When monoclinic NbNi3LiO6 (C2) (element: Li) is calculated with r2SCAN+U, the mean binding energy of lithium in the compound is 4.11 eV atom⁻¹, the V_avg for 100% Li extraction is 4.11 V, the volume change upon lithium uptake relative to the lithium-free structure is 1.9 %, the energy above competing phases after complete Li removal is 109 meV/atom and the mean Li extraction potential from full to zero Li content is 4.11 V. When cubic Rh4InLiO8 (F-43m) is calculated with DFT-r2SCAN, the mean binding energy of lithium in the compound is 3.86 eV atom⁻¹, the volume change upon lithium uptake relative to the lithium-free structure is -1.3 %, the V_avg for 100% Li extraction is 3.86 V, the energy above competing phases after complete Li removal is 85 meV/atom and the energy above hull after full Li removal is 85 meV/atom.